Pt2Ag3 (R-3m)
functional: DFT-HSE06
density of states within about 0.2 eV of the Fermi level: 0.313 states/eV per atom